Computed values

[PBEsol] Rb₃YI₆ [R3̄, no. 148]: cell volume V (hexagonal axes, Z = 3) = 1478 Å³, volume per atom = 49.28 Å³
[r2SCAN+U] Li₃BiMnO₆ [C2, no. 5]: cell volume V (Z = 2) = 233.4 Å³, volume per atom = 10.61 Å³
[PBEsol] AgZn₅ [P4/mmm, no. 123]: cell volume V (Z = 1) = 86.79 Å³
[PET-OMat-S (machine-learned potential)] RuBi₂ [C2/m, no. 12]: cell volume V (12 atoms) = 307.0 Å³, volume per atom = 25.58 Å³
[r2SCAN] Rb2RuI6 [Fm-3m]: cell volume V = 1449 Å³, number of atoms in the cell = 36
[r2SCAN] barium nitridoborate [Pm3̄m, no. 221]: cell volume V (27 atoms) = 522.7 Å³
[SevenNet-l3i5 (machine-learned potential)] Cd₂SSe [P3m1, no. 156]: cell volume V = 112.3 Å³, number of formula units Z = 1
[HSE06] Y₁₆BC₇S₈ [P1̄, no. 2]: cell volume V = 610.2 Å³, number of atoms in the cell = 32
[r2SCAN] Li2Sn2Te3 [R-3m]: cell volume V (hexagonal axes) = 603.5 Å³, number of atoms in the cell = 21, volume per atom = 28.74 Å³
[r2SCAN] MoCo₄Pt [F4̄3m, no. 216]: cell volume V (24 atoms) = 294.2 Å³
[HSE06] ordered Si₀.₅Sn₀.₁₂₅Ge₀.₃₇₅ [P1, no. 1]: cell volume V = 181.3 Å³, number of atoms in the cell = 8
[PBEsol] Sc₂ZnSnO₆ [P6̄m2, no. 187]: cell volume V (10 atoms) = 119.7 Å³, volume per atom = 11.97 Å³
[r2SCAN] RbBiO₂ [C2/c, no. 15]: cell volume V = 342.7 Å³, number of formula units Z = 4
[PET-OMat-S (machine-learned potential)] Ca₂CdAsSb [Cmc2₁, no. 36]: cell volume V (Z = 4) = 567.2 Å³, volume per atom = 28.36 Å³
[PET-OMat-S (machine-learned potential)] Ni₆BSi₂ [P6̄2m, no. 189]: cell volume V = 92.41 Å³, number of atoms in the cell = 9
[PBEsol] AlLuO₃ [P6̄m2, no. 187]: cell volume V = 69.76 Å³, number of formula units Z = 1
[HSEsol] TlCaI₃ [Imma, no. 74]: cell volume V (20 atoms) = 829.4 Å³
[MACE-MPA-0 (machine-learned potential)] Ti₆In₂C [Fm3̄m, no. 225]: cell volume V = 592.5 Å³, number of atoms in the cell = 36
[r2SCAN] ordered Cd₀.₇₅Zn₀.₂₅S [R3m, no. 160]: cell volume V (hexagonal axes, 24 atoms) = 573.1 Å³
[r2SCAN] Mn4IrPd3 [P4mm]: cell volume V = 116.2 Å³, number of atoms in the cell = 8, volume per atom = 14.52 Å³
[SG4] Sc₄PtNi₂Al [R3̄m, no. 166]: cell volume V (hexagonal axes, Z = 3) = 405.7 Å³
[PBE+D4+SOC] CdZnSe2 [P-4m2]: cell volume V (4 atoms) = 101.8 Å³
[r2SCAN] DyRu₂Si₂ [I4/mmm, no. 139]: cell volume V = 166.2 Å³, number of atoms in the cell = 10, volume per atom = 16.62 Å³
[r2SCAN] LaPtPdAu [Pmmm]: cell volume V (4 atoms) = 78.07 Å³, volume per atom = 19.52 Å³